Formula  Space group  Method  Result  lab value
Sr2FeCrAsO3  P4/nmm, no. 129  r2SCAN shifted to the HSE06 gap  real part of the refractive index at 589 nm with the electric field perpendicular to c 3.57; index of refraction for c-polarized light (589 nm) 2.91  -
Na2SrThO4  P2/m  r2SCAN shifted to the HSE06 gap  principal refractive index at 589 nm (35° from a) 1.77; b-axis refractive index at 589 nm 1.86; n at 589 nm along the indicatrix axis 15° from the crystallographic c axis 1.88  -
Cu2MgSiTe3S  Cm, no. 8  r2SCAN+rVV10 shifted to the HSE06 gap  refractive index along the a axis at 589 nm 3.15; b-axis refractive index at 589 nm 3.28; refractive index along c* at a wavelength of 589 nm 3.44  -
CsBe2(HPO4)(PO4)  P-1, no. 2  r2SCAN shifted to the HSE06 gap  principal refractive index at 589 nm (34° from a) 1.58; n at 589 nm along the indicatrix axis 25° from the crystallographic c axis 1.58; refractive index at 589 nm in a direction 43° from the b axis 1.60  -
Ag2HgSnTe3S  Cm  r2SCAN+rVV10 shifted to the HSE06 gap  principal refractive index at 589 nm (4° from a) 2.88; 589 nm index of refraction with vibration direction nearly normal to (001) 3.28; b-axis refractive index at 589 nm 3.38  -
RbUOSe2  P2_1/m, no. 11  r2SCAN+rVV10 shifted to the HSE06 gap  principal refractive index at 589 nm (23° from a) 2.06; n at 589 nm along the indicatrix axis 39° from the crystallographic c axis 2.24; b-axis refractive index at 589 nm 2.44  -
CaWN3  C2/m, no. 12  r2SCAN shifted to the HSE06 gap  b-axis refractive index at 589 nm 2.49; n at 589 nm along the indicatrix axis 31° from the crystallographic c axis 2.75; principal refractive index at 589 nm (15° from a) 4.05  -
pyrophanite (manganese(II) titanate)  R-3, no. 148  r2SCAN+U shifted to the HSE06 gap  real part of the refractive index at 589 nm with the electric field perpendicular to c 2.39; index of refraction for c-polarized light (589 nm) 2.27  refractive index = 2.481 (pyrophanite, single crystal, at 589 nm, in the basal plane, natural mineral), refractive index = 2.21 (pyrophanite, at 589 nm, along c)
Nd4Si2O7Se3  I4_1/amd, no. 141  r2SCAN shifted to the HSE06 gap  real part of the refractive index at 589 nm with the electric field perpendicular to c 2.38; index of refraction for c-polarized light (589 nm) 2.37  -
Li2MnV(PO4)2(OH)2  P-1  r2SCAN+U shifted to the HSE06 gap  refractive index at 589 nm in a direction 36° from the b axis 1.75; principal refractive index at 589 nm (44° from a) 1.87; n at 589 nm along the indicatrix axis 13° from the crystallographic c axis 2.01  -
BiAlO3  Pnma, no. 62  r2SCAN shifted to the HSE06 gap  refractive index along the a axis at 589 nm 2.48; b-axis refractive index at 589 nm 2.52; index of refraction for c-polarized light (589 nm) 2.51  -
K2O2  Immm  r2SCAN shifted to the HSE06 gap  refractive index along the a axis at 589 nm 1.55; b-axis refractive index at 589 nm 1.66; index of refraction for c-polarized light (589 nm) 1.51  -
Cu3InO6  Cmmm, no. 65  r2SCAN shifted to the HSE06 gap  refractive index along the a axis at 589 nm 3.80; b-axis refractive index at 589 nm 4.08; index of refraction for c-polarized light (589 nm) 3.89  -
MnSnVF6  P-31c, no. 163  r2SCAN+U shifted to the HSE06 gap  real part of the refractive index at 589 nm with the electric field perpendicular to c 1.71; index of refraction for c-polarized light (589 nm) 1.70  -
CsCuFe2Br8  C2/m  r2SCAN+U+rVV10 shifted to the HSE06 gap  n at 589 nm along the indicatrix axis 28° from the crystallographic c axis 2.22; b-axis refractive index at 589 nm 3.02; principal refractive index at 589 nm (39° from a) 3.10  -
K3La3USe8  R-3m, no. 166  r2SCAN+rVV10 shifted to the HSE06 gap  real part of the refractive index at 589 nm with the electric field perpendicular to c 2.26; index of refraction for c-polarized light (589 nm) 2.07  -